Simulation summary

Compound & Symmetry & Functional & Result \\
\hline
LiMo4N5 & R3m & DFT-r2SCAN & logarithmic average phonon frequency ω$_{log}$ 29.8 meV; London magnetic penetration depth of the defect-free crystal from r2SCAN 93 nm; clean-limit coherence length (r2SCAN) 6 nm; superconducting gap variation over the Fermi surface (r2SCAN) 71 %; λ⟨ω²⟩ (r2SCAN) 1633 meV² \\
Mg$_{2}$TiB$_{6}$ & P6/mmm, No. 191 & DFT-PBEsol & logarithmic average phonon frequency ω$_{log}$ 58.4 meV; clean-limit London penetration depth 46 nm; intrinsic coherence length ξ$_{0}$ 1146 nm; superconducting gap anisotropy on the Fermi surface 419 %; λ⟨ω²⟩ 1610 meV² \\